DFT results

Task: estimate the r2SCAN meta-GGA result for Ca2NiCu4Ga3 (P-4m2, No. 115).
Answer: ρλ along the worst axis 19.0 ×10⁻¹⁶ Ω m²

Task: estimate the EV93 result for Fe6Co5NiPt2 (Amm2, No. 38).
Answer: magnetic moment per atom 1.89 μB/atom